formula & symmetry & system & measured & functional & calculated E_gap [eV] \\
\hline
CuGaI4 & Pban & - & - & HSE06 & 2.27 \\
NaCl3 & Pm-3n & - & - & r²SCAN & 0.00 \\
MgAuSn & P63mc & on the lattice of YAuSn & - & r²SCAN & 0.00 \\
silver gallium sulfide (AgGaS2) & I-42d & with the lattice vectors of AgInS2 & unstrained AgGaS2 (chalcopyrite, I-42d): band gap = 2.6 eV (direct, approximate) & HSE06@PBE & 1.71 \\
LaBr4O2(ClO2) & P1 & - & - & HSE06 & 2.33 \\
ordered Ge0.3Si0.7 & R3m & at p = 1.5 GPa & Ge0.3Si0.7 (alloy, amorphous): optical gap = 1.5 eV (film, hydrogenated (a-SiGe:H), Tauc plot) & GGA-PBE & 0.33 \\
LiY2Pt & Fm-3m & - & - & r²SCAN & 0.00 \\
Tl2Cu2HfSe4 & C222 & - & - & HSE06 & 2.06 \\